Computed values

crystal	symmetry	case	theory	result
monoclinic RuPSe	P2₁/c, monoclinic	pressurized to 6 GPa	r²SCAN	longest Se bond length in the first coordination shell 2.420 Å; relative volume change -3.328 %
monoclinic Nb₂SnReSe₈	Cm, monoclinic	+1.5% uniaxial strain parallel to [010]	r²SCAN+rVV10	longest Se bond length in the first coordination shell 2.734 Å; average lateral strain -0.489 %